formula & symmetry & functional & result \\
\hline
NiZrSe2 & P2/m & r²SCAN & α$_s$ (opaque sample) 54 %; visible light transmittance of a 10 nm film 34 %; spectral extent of optical hyperbolicity 0.00 eV; mean imaginary part of the interband dielectric function from 800 to 2500 nm 23 \\
monoclinic AuF & No. 11 & r2SCAN+rVV10 & α$_s$ (opaque sample) 67 %; visible light transmittance of a 10 nm film 50 %; spectral extent of optical hyperbolicity 0.00 eV; mean imaginary part of the interband dielectric function from 800 to 2500 nm 4.2 \\
orthorhombic PdHfSi & No. 62 & r²SCAN & α$_s$ (opaque sample) 46 %; visible light transmittance of a 10 nm film 21 %; spectral extent of optical hyperbolicity 0.00 eV; mean imaginary part of the interband dielectric function from 800 to 2500 nm 28 \\
orthorhombic La$_4$Te$_2$S$_3$ & No. 64 & r2SCAN+rVV10 & α$_s$ (opaque sample) 68 %; visible light transmittance of a 10 nm film 71 %; spectral extent of optical hyperbolicity 0.00 eV; mean imaginary part of the interband dielectric function from 800 to 2500 nm 15 \\
Cu2HgSnTeS3 & Cm & r²SCAN & α$_s$ (opaque sample) 69 %; visible light transmittance of a 10 nm film 53 %; spectral extent of optical hyperbolicity 0.00 eV; mean imaginary part of the interband dielectric function from 800 to 2500 nm 4.9 \\
RhBiP & P21/c & r²SCAN & α$_s$ (opaque sample) 47 %; visible light transmittance of a 10 nm film 15 %; spectral extent of optical hyperbolicity 0.00 eV; mean imaginary part of the interband dielectric function from 800 to 2500 nm 22 \\
monoclinic In$_2$SrBa$_2$Sb$_4$ & No. 12 & r2SCAN+rVV10 & α$_s$ (opaque sample) 60 %; visible light transmittance of a 10 nm film 31 %; spectral extent of optical hyperbolicity 0.00 eV; mean imaginary part of the interband dielectric function from 800 to 2500 nm 5.8 \\
rhombohedral Y$_3$La$_5$P$_8$ & No. 166 & r2SCAN+rVV10 & α$_s$ (opaque sample) 65 %; visible light transmittance of a 10 nm film 46 %; spectral extent of optical hyperbolicity 0.00 eV; mean imaginary part of the interband dielectric function from 800 to 2500 nm 9.4 \\
cubic CrCa$_2$H$_6$ & No. 225 & r²SCAN & α$_s$ (opaque sample) 86 %; visible light transmittance of a 10 nm film 90 %; mean imaginary part of the interband dielectric function from 800 to 2500 nm 0.46 \\
monoclinic ordered AgTe$_{0.5}$S$_{1.5}$ & No. 15 & r²SCAN & α$_s$ (opaque sample) 50 %; visible light transmittance of a 10 nm film 16 %; spectral extent of optical hyperbolicity 0.00 eV; mean imaginary part of the interband dielectric function from 800 to 2500 nm 11 \\
monoclinic ZrSc$_2$Se$_4$ & No. 12 & r²SCAN & α$_s$ (opaque sample) 65 %; visible light transmittance of a 10 nm film 68 %; spectral extent of optical hyperbolicity 0.00 eV; mean imaginary part of the interband dielectric function from 800 to 2500 nm 17 \\
tetragonal CuAg$_2$SbS$_4$ & No. 121 & r²SCAN & α$_s$ (opaque sample) 72 %; visible light transmittance of a 10 nm film 72 %; spectral extent of optical hyperbolicity 0.00 eV; mean imaginary part of the interband dielectric function from 800 to 2500 nm 7.2 \\
monoclinic Zr$_2$S$_3$ & No. 11 & r²SCAN & α$_s$ (opaque sample) 58 %; visible light transmittance of a 10 nm film 73 %; spectral extent of optical hyperbolicity 0.00 eV; mean imaginary part of the interband dielectric function from 800 to 2500 nm 28 \\